r2SCAN gives wurtz-stannite GaCd₂AgS₄ a cell volume of 375.5 Å³, a number of formula units Z of 2 and a volume per atom of 23.47 Å³.

LDA gives MoWAl [I4mm] a cell volume of 90.21 Å³ and a number of formula units Z of 2.

MS0 predicts that Al₃Au₂IrHf₃ [#189] has a cell volume (Z = 1) of 157.1 Å³.

r²SCAN+SOC predicts that AgZrHf [#123] has a cell volume (6 atoms) of 125.1 Å³.

HISS predicts that In₂Ga₂As₃Sb [#42] has a cell volume of 849.0 Å³ and a number of formula units Z of 4.

r2SCAN gives VNiO₄ [#15] a cell volume of 265.0 Å³ and a number of formula units Z of 4.

r2SCAN gives AgHf₄N₂ [#63] a cell volume of 430.6 Å³ and a number of formula units Z of 4.

PBEsol gives ordered In₀.₇₅Al₀.₂₅P [#121] a cell volume (16 atoms) of 384.2 Å³.

PBEsol predicts that Pb3ZrTi2O9 [Cm] has a cell volume of 394.2 Å³ and a number of atoms in the cell of 30.

r²SCAN+rVV10 predicts that NbCuLiBr₇ [#1] has a cell volume (10 atoms) of 267.1 Å³ and a volume per atom of 26.71 Å³.

GAM predicts that Zn₂Rb₂OSeS [#8] has a cell volume (14 atoms) of 347.3 Å³.

r2SCAN predicts that HfZrVNi [P4mm] has a cell volume (Z = 1) of 69.06 Å³.

MACE-MPA-0 (machine-learned potential) gives ordered Ge₀.₅Si₀.₅O₂ [#5] a cell volume of 395.8 Å³, a number of atoms in the cell of 24 and a volume per atom of 16.49 Å³.

r2SCAN predicts that Sc2RhPd [P4/mmm] has a cell volume of 68.82 Å³ and a number of atoms in the cell of 4.

SevenNet-0 (machine-learned potential) gives FeGaF5 [C2/m] a cell volume (Z = 2) of 186.3 Å³ and a volume per atom of 13.31 Å³.

r2SCAN gives SnGe₂ [#44] a cell volume of 320.5 Å³ and a number of atoms in the cell of 12.

PBE predicts that empressite (AgTe) has a cell volume of 875.1 Å³ and a number of formula units Z of 16.

PBE gives Pd2BiSn [P-6m2] a cell volume of 87.99 Å³ and a number of formula units Z of 1.

r2SCAN predicts that Cu2Al2TeS3 [C2] has a cell volume of 325.0 Å³, a number of formula units Z of 2 and a volume per atom of 20.31 Å³.

LDA predicts that ordered YSe₀.₇₅S₀.₂₅ [#221] has a cell volume of 175.1 Å³ and a number of atoms in the cell of 8.

PET-OMAD-S (machine-learned potential) gives stannite ZnAg₂GeSe₄ a cell volume of 387.7 Å³ and a number of atoms in the cell of 16.

r2SCAN predicts that Sr2RhNbO6 [R-3] has a cell volume (hexagonal axes, Z = 3) of 375.0 Å³.

r²SCAN+rVV10 gives TiSnF8 [P2/c] a cell volume of 266.4 Å³ and a number of atoms in the cell of 20.

r²SCAN+rVV10 predicts that double perovskite calcium orthotellurate has a cell volume (20 atoms) of 257.0 Å³ and a volume per atom of 12.85 Å³.